Calculated properties

* V₂MoCr in R3̄m, #166: DFT-r2SCAN ⟨q_Bader⟩(V) 0.56 e, ⟨q_Bader⟩(Mo) -0.90 e, ⟨q_Bader⟩(Cr) -0.23 e
* cubic FeGe, Ga in dilute solid solution: DFT-r2SCAN (remark: it replaces Ge) heat of solution ΔH_sol at the solubility limit -0.08 eV, misfit volume ΔV 0.5 Å³ per solute atom
* Sm3Sb5O12 in I-43m: DFT-r2SCAN elastic constant C11 136 GPa, elastic constant C12 33.3 GPa, elastic constant C44 40.6 GPa
* Li₂SrSiO₄ in I4̄2m, #121: r²SCAN shifted to the HSE06 gap zero-frequency electronic refractive index 1.67, electronic contribution to the dielectric constant 2.78, real part of the complex refractive index at 589 nm 1.68, Δn (long-wavelength limit) 0.019, birefringence Δn at 589 nm 0.020, Abbe number Vd 67
* K₂GdF₆ in P6̄2m, #189: DFT-r2SCAN E_above_hull 57 meV per atom, cohesive energy per atom 4.50 eV/atom, density 4.23 g cm⁻³
* Ta2NbP3 in R32, (10-10) surface, 6.6 Å film: DFT-r2SCAN (remark: doubtful: the average over energy may be far from the value at the Fermi level itself, and can even change the other way) density of states N(E) averaged over approximately EF ± 0.2 eV 0.336 states/eV per atom
* Ag₂TeS in Cmc2₁, #36: r²SCAN with spin–orbit coupling (remark: The undoped crystal's own electrons and holes change the coefficient by 10 μV/K or more up to 10²⁰ per cm³ at 300 K, up to 10²⁰ at 600 K and up to 10²¹ at 900 K, and the second set's often at heavier doping and lower temperature too. Those values, of which some even have their sign reversed, hang on the overlap, and on giving electrons and holes the same relaxation time. r2SCAN can close a real gap. HSE06 gives these bands no gap) ratio of c-axis electrical conductivity to relaxation time at 300 K without doping 34 ×10¹⁸ per Ω m s, ratio of c-axis electrical conductivity to relaxation time at 600 K without doping 35 ×10¹⁸ per Ω m s, ratio of c-axis electrical conductivity to relaxation time at 900 K without doping 36 ×10¹⁸ per Ω m s
* Ca₄Pd₃Si in Pmm2, #25: DFT-r2SCAN g(EF) 0.45 per eV per atom
* Ge₃As₂P in C2/m, #12: r²SCAN+rVV10 and r²SCAN electron–LO-phonon coupling constant αe 0.071, polaron binding energy E_pol (electron) 2.1 meV, m*_pol (electron) 0.41 m_e, hole Fröhlich coupling constant 0.094, stabilisation energy of the hole polaron 2.9 meV, hole-polaron mass m_pol 0.35 m_e
* MgIn5 in C2/m: DFT-r2SCAN hyperbolic bandwidth 0.00 eV, ⟨ε2^inter⟩ (800–2500 nm) 85
* PbSn₃Te₄ in Cmmm, #65: HSE06 with spin–orbit coupling σ/τ (undoped, 300 K) 0.77 ×10¹⁸ per Ω m s, σ/τ (undoped, 600 K) 2.4 ×10¹⁸ per Ω m s, σ/τ (undoped, 900 K) 5.3 ×10¹⁸ per Ω m s
* FrAmTe₄ in P4/nbm, #125: r²SCAN+rVV10 ⟨q_Bader⟩(Fr) 0.78 e, ⟨q_Bader⟩(Am) 1.45 e, ⟨q_Bader⟩(Te) -0.56 e